Computed values

Pd8Mn in I4/mmm, spins alternating (101) planes by OFR2 (remark: doubtful: it includes the strain energy of another functional's geometry) → energy relative to the ferromagnetic start -28.04 meV per Mn atom